Computed values

DFT (r2SCAN) predicts that a C–Zn defect pair (C_O–Zn_Ga) in β-Ga2O3 (C2/m) has a metastable (+4/+3) level relative to the valence band maximum of 0.37 eV, a metastable (+3/+2) level relative to the valence band maximum of 2.40 eV, a metastable (+2/+1) level relative to the valence band maximum of 1.98 eV and a metastable (+1/0) level relative to the valence band maximum of 1.43 eV.
r²SCAN+rVV10 predicts that the (10-1) surface of Tm(OH)2Cl (P21/m) (ending in O over H, from the bulk band edges) (remark: 4f levels left out) has a surface EA of 1.4 eV.
r²SCAN+rVV10 with HSE06 band edges gives a vanadium-for-Cd substitution in cubic Cd4Te3Se (P-43m) a photoluminescence linewidth at room temperature for recombination of a valence-band hole with the defect in charge state 0 of 0.28 eV.
SOGGA gives a (11-20)-oriented surface of rhombohedral KPtF6 (R-3m) (7.6 Å film) (remark: doubtful: it includes the strain energy of another functional's geometry) a surface energy γ of 0.1 J m-2.